Within r²SCAN, orthorhombic Zn2PN3 [Cmc21] is found to have a volume of the conventional unit cell (Z = 4) of 250.8 Å³.